Computed values

Cs4Au2PSb (Amm2)
functional: r²SCAN
cell volume V: 623.2 Å³
number of formula units Z: 2
volume per atom: 38.95 Å³

Au₂AlInS₄ (P222₁, #17)
functional: PET-MAD-S 1.6 (machine-learned potential)
unit cell volume: 362.8 Å³
number of formula units Z: 2

Ba₂TiSnO₆ (P4/mmm, #123)
functional: rigid-ion Morse (force field)
unit cell volume (Z = 1): 134.4 Å³

La₃Y₂LuO₉ (P3m1, #156)
functional: MACE-MPA-0+D3(BJ) (machine-learned potential)
unit-cell volume: 219.8 Å³
number of atoms in the cell: 15

Mg2STe (P3m1)
functional: PET-MAD-S 1.6 (machine-learned potential)
unit-cell volume: 222.2 Å³
number of formula units Z: 2
volume per atom: 27.78 Å³

Nb₅Mn (P4/mmm, #123)
functional: HSE03
unit cell volume (Z = 1): 99.78 Å³

rock-salt strontium telluride (Fm-3m, #225)
functional: PET-OMat-S (machine-learned potential)
cell volume: 304.3 Å³
number of formula units Z: 4

ZrTa2C3 (Immm)
functional: PET-MAD-S 1.6 (machine-learned potential)
volume of the unit cell: 140.6 Å³
number of formula units Z: 2